Compound	Space group	Functional	Result
triclinic C₁₃H₇CdNO₅	P1̄, No. 2	r2SCAN+rVV10	energy above the hull (EAH) 214 meV per atom; cohesive energy per atom 5.44 eV/atom; density ρ 2.28 g cm⁻³
orthorhombic C₉H₈OS	P2₁2₁2₁, No. 19	r2SCAN+rVV10	energy above the hull (EAH) 310 meV per atom; cohesive energy per atom 4.91 eV/atom; density ρ 1.37 g cm⁻³
monoclinic RaSrCuO₃	C2/m, No. 12	r2SCAN	energy above the hull (EAH) 16 meV per atom; cohesive energy per atom 4.77 eV/atom; density ρ 7.19 g cm⁻³; E_form (SOC) -2.157 eV/atom
La2Th2S7	Imm2	r2SCAN	energy above the hull (EAH) 57 meV per atom; cohesive energy per atom 6.05 eV/atom; density ρ 6.09 g cm⁻³; E_form (SOC) -2.377 eV/atom
cubic HfGeF₆	Fm3̄m, No. 225	r2SCAN	energy above the hull (EAH) 116 meV per atom; cohesive energy per atom 5.19 eV/atom; density ρ 3.98 g cm⁻³; E_form (SOC) -3.249 eV/atom
rhombohedral NH₄(HF)₃F	R3c, No. 161	r2SCAN+rVV10	energy above the hull (EAH) 0.0 meV per atom; cohesive energy per atom 3.42 eV/atom; density ρ 1.66 g cm⁻³
triclinic KAg₂VBr₆	P1, No. 1	r2SCAN+U+rVV10	energy above the hull (EAH) 51 meV per atom; density ρ 4.62 g cm⁻³
rhombohedral LaPtCl	R3̄m, No. 166	r2SCAN+rVV10	energy above the hull (EAH) 67 meV per atom; cohesive energy per atom 5.76 eV/atom; density ρ 7.68 g cm⁻³; E_form (SOC) -1.842 eV/atom
Mg4B2S6O25	P-3	r2SCAN	energy above the hull (EAH) 0.0 meV per atom; cohesive energy per atom 4.93 eV/atom; density ρ 2.82 g cm⁻³
orthorhombic CsLaCdS₃	Cmcm, No. 63	r2SCAN+rVV10	energy above the hull (EAH) 6 meV per atom; cohesive energy per atom 4.32 eV/atom; density ρ 4.36 g cm⁻³
C13H15Cl4NO4	P21	r2SCAN+rVV10	energy above the hull (EAH) 245 meV per atom; cohesive energy per atom 4.59 eV/atom; density ρ 1.63 g cm⁻³
monoclinic Ba₂TeO₅	C2, No. 5	r2SCAN	energy above the hull (EAH) 101 meV per atom; cohesive energy per atom 4.77 eV/atom; density ρ 4.91 g cm⁻³; E_form (SOC) -2.189 eV/atom